Simulation summary

Nb5CuSn3 [P63/mcm] by BEEF-vdW → magnetic moment per formula unit 0.00 μB
ScSn2NbO6 [R3m] by r2SCAN+rVV10 → net magnetic moment 0.00 μB per formula unit
LuAg [Pm-3m] by r2SCAN → net magnetic moment 0.00 μB per formula unit
Ti3B3N [Cmcm] by r2SCAN+rVV10 → magnetic moment per formula unit 0.00 μB
LaCoN2 [I-42d] by r2SCAN → magnetic moment per formula unit 0.00 μB
Fr₃MoF₆ [Fm-3m] by r2SCAN+U → net magnetic moment 3.0 μB/formula unit
NaLa₂Zr₃ [P-3m1] by r2SCAN → magnetic moment 0.00 μB/formula unit
Ba₂Cu₃O₄Cl₂ [I4/mmm] by r2SCAN → net magnetic moment 0.96 μB/formula unit
MoFeCo₄Ga₂ [R-3m] by r2SCAN → magnetic moment per formula unit 8.0 μB
Na₂SnS₃ [C2/m] by r2SCAN → magnetic moment per formula unit 0.00 μB
Ba₃Sr₂Fe₃O₁₂ [P1] by r2SCAN+U → magnetic moment 0.00 μB per formula unit
IrPtZnAl [F-43m] by r2SCAN → magnetic moment per formula unit 0.00 μB